Simulation summary

Q: What does HSE give for LaInMo2O8 [P-3m1]?
A: The theoretical electronic band gap is 4.06 eV.

Task: estimate the GGA-PBEsol result for La4Sc2O9 [P-3m1] (remark: without LO-TO splitting).
Answer: highest phonon wavenumber at q = 0 (without LO–TO splitting) 663 cm^-1

Q: What does r²SCAN give for FrRb2PdF5 [P4/mbm]?
A: The mean Fr Bader volume is 38.8 Å3, the mean Rb Bader volume is 24.3 Å3, the mean Pd Bader volume is 20.0 Å3 and the mean F Bader volume is 15.7 Å3.

Task: estimate the HSE result for AuGaSe2 [Cc].
Answer: theoretical min. direct gap 2.13 eV, theoretical fundamental gap including spin–orbit effects 1.72 eV and theoretical minimum direct band gap with spin-orbit coupling 2.05 eV

Task: estimate the r²SCAN + SOC result for AgCu3In4Te8 [P1].
Answer: hole-band spin splitting 0.00 meV, valence-band spin-splitting coefficient α 0.15 eV Å, conduction-band spin splitting 0.00 meV and linear spin-splitting coefficient of the conduction band 0.18 eV Å

Task: estimate the r²SCAN with HSE06 band edges result for the Cu(Si) defect in Tb3CuSiSe7 [P63] (remark: 4f levels left out).
Answer: (2-/3-) defect level above the top of the valence band 1.34 eV and (2-/3-) defect level below the bottom of the conduction band 1.01 eV

Q: What does r²SCAN + SOC give for holes in ZnAlON [Pca21]?
A: The peak thermoelectric power factor per relaxation time at room temperature is 16 ×10¹⁰ W/(m K² s), the peak thermoelectric power factor per relaxation time at 600 K is 33 ×10¹⁰ W/(m K² s) and the peak thermoelectric power factor per relaxation time at 900 K is 45 ×10¹⁰ W/(m K² s).

Task: estimate the HSE result for Ti2NSb [P63/mmc].
Answer: theoretical electronic band gap 0.00 eV

Q: What does r²SCAN give for the (110) surface of Heusler LuNi2Sn [Fm-3m] (terminated by LuNi2Sn over LuNi2Sn)?
A: The scalar surface stress ½ Tr f (positive if tensile) is 3.0 N/m.

Q: What does GGA-PBEsol give for Sr3Ti2ZrO9 [P-3m1] (+2.4% biaxial strain in the (0001) plane, other dimensions held)?
A: The lowest zone-centre optic mode frequency (negative when imaginary) is -123.2 cm^-1, the mean high-frequency relative permittivity is 5.696, the isotropically averaged refractive index n(λ → ∞) is 2.387 and the signed birefringence (nε − nω) is -0.023.

Q: What does HSE give for Cd3TeSe2 [I-4m2]?
A: The theoretical min. direct gap is 1.36 eV and the theoretical fundamental gap including spin–orbit effects is 1.13 eV.

Q: What does HSE give for the Sr(Hf)–Si(Hf) center in polar orthorhombic HfO2 [Pca21] (remark: some electrons of Si_Hf–Sr_Hf(-4) may be the host's own)?
A: The (2-/4-) defect level above the top of the valence band is 5.50 eV and the (2-/4-) defect level below the bottom of the conduction band is 0.59 eV.

Task: estimate the r²SCAN result for Hf2ZrMoSe8 [C2/m] (remark: not the ground state; doubtful: it includes the strain energy of another functional's geometry).
Answer: formation energy from the elements -1.25 eV/atom

Task: estimate the r²SCAN result for Sr2Rh4SnBi3 [P-4m2].
Answer: number of 6s electrons per bismuth atom in filled states 1.7, occupied Bi 6s band center relative to the Fermi level -11.61 eV, number of 6p electrons per bismuth atom in filled states 3.5 and occupied Bi 6p band center relative to the Fermi level -3.48 eV

Q: What does r²SCAN give for SrCuScSe3 [Pnma]?
A: The theoretical electronic band gap is 0.82 eV.

Q: What does r²SCAN+rVV10 give for Ag3BiTe3 [R-3]?
A: The ω_max is 143 cm^-1, the highest long-wavelength LO phonon frequency ωLO is 140 cm^-1, the mean vibrational frequency is 81 cm^-1, the Debye temperature from the mean phonon frequency is 155 K, the maximum phonon gap is 0 cm^-1 and the vibrational zero-point energy is 15.1 meV atom⁻¹.